Sn3Ge3SeS2Te3 (space group Cm); MACE-MPA-0 (machine-learned potential); cell volume: 668.0 Å³; number of formula units Z: 2; volume per atom: 27.83 Å³
InGa2AlSb4 (indium gallium aluminum antimonide) (space group Cm); PET-MAD-S 1.6 (machine-learned potential); conventional cell volume: 488.9 Å³; number of formula units Z: 2
intermetallic NbFeRuAl (space group F-43m); DFT (r2SCAN); unit-cell volume: 219.5 Å³; number of atoms in the cell: 16
AgScTe2 (silver scandium telluride) (space group P-4m2); DFT-PBEsol; cell volume V (4 atoms): 130.6 Å³
Fe3Zn (space group Pm-3m); DFT-PBEsol; volume of the unit cell (4 atoms): 45.72 Å³; volume per atom: 11.43 Å³
Cd3Zn7Al4Se15 (cadmium zinc aluminum selenide) (space group P1); r2SCANh; cell volume V (29 atoms): 714.6 Å³
MoNb4N5 (molybdenum niobium nitride) (space group P-6m2); WC; unit cell volume (Z = 1): 106.1 Å³
TaNbN2 (tantalum niobium nitride) (space group P3m1); MACE-MPA-0 (machine-learned potential); unit cell volume (4 atoms): 51.02 Å³; volume per atom: 12.75 Å³
Hf2N (dihafnium nitride) (space group Pnnm); SevenNet-0 (machine-learned potential); unit cell volume: 92.14 Å³; number of atoms in the cell: 6
Eu3SnI2 (europium tin iodide) (space group P-3m1); r2SCAN+rVV10; unit cell volume: 210.5 Å³; number of atoms in the cell: 6
intermetallic RbAuBi2 (space group P2/m); r2SCAN+rVV10; cell volume: 138.3 Å³; number of atoms in the cell: 4; volume per atom: 34.58 Å³
Ir6Al2B (iridium aluminum boride) (space group Fm-3m); DFT (r2SCAN); unit cell volume: 487.1 Å³; number of formula units Z: 4; volume per atom: 13.53 Å³
Ga2AlBN4 (space group Pm); MACE-MPA-0 (machine-learned potential); unit cell volume: 78.38 Å³; number of formula units Z: 1; volume per atom: 9.798 Å³
CaCrBr6 (space group R-3); DFT (LDA); unit cell volume (hexagonal axes, 24 atoms): 613.7 Å³
GaBNP (space group P3m1); r2SCAN+rVV10; cell volume V: 52.74 Å³; number of atoms in the cell: 4
antiperovskite rubidium auride oxide (space group Pm-3m); SevenNet-0 (machine-learned potential); cell volume V: 176.2 Å³; number of formula units Z: 1
HfVO4 (hafnium vanadium oxide) (space group Pmn2_1); DFT-PBEsol; cell volume (Z = 2): 150.3 Å³
CePtCu4 (space group F-43m); DFT (r2SCAN); conventional cell volume: 350.2 Å³; number of formula units Z: 4
Sn4S5Se3 (space group P3m1); DFT (LDA); cell volume V: 274.5 Å³; number of formula units Z: 1
NaS (sodium disulfide) (space group I4/mmm); DFT (r2SCAN); cell volume (8 atoms): 229.7 Å³
PaMo6S8 (protactinium molybdenum sulfide) (space group R-3); DFT (r2SCAN); unit cell volume (hexagonal axes): 815.4 Å³; number of atoms in the cell: 45
ZrCuSi (zirconium copper silicide) (space group P-6m2); TM (remark: doubtful: it relaxed to a cell whose proportions differ from the given one's by over 8%); cell volume V (Z = 1): 46.13 Å³
Ca2PtO4 (calcium platinum oxide) (space group Cmmm); DFT (r2SCAN); cell volume: 203.5 Å³; number of atoms in the cell: 14
Ga2PSb (space group Cm); r2SCAN+D3(BJ); unit cell volume: 381.4 Å³; number of formula units Z: 4
tetragonal LaOCl (space group P4/nmm); DFT-PBE; cell volume V: 119.1 Å³; number of formula units Z: 2
intermetallic Rb3InBi2 (space group Ibam); r2SCAN+rVV10; unit cell volume: 1074 Å³; number of atoms in the cell: 24
InCu (space group P4/nmm); MACE-MPA-0 (machine-learned potential); volume of the conventional unit cell (4 atoms): 73.39 Å³
Mg3V2O8 (magnesium orthovanadate) (space group Cmce); DFT (r2SCAN); volume of the unit cell (52 atoms): 569.4 Å³
Y2IrZn (space group Fm-3m); DFT (r2SCAN); unit-cell volume: 334.9 Å³; number of formula units Z: 4
Zr3GeO8 (space group Cm); SevenNet-0 (machine-learned potential); unit cell volume: 335.1 Å³; number of atoms in the cell: 24
CsLiCl2 (space group P4/nmm); DFT (r2SCAN); unit cell volume (8 atoms): 228.2 Å³; volume per atom: 28.53 Å³
Ga2TeS2 (space group I4_1md); DFT-PBEsol; unit cell volume (20 atoms): 504.2 Å³; volume per atom: 25.21 Å³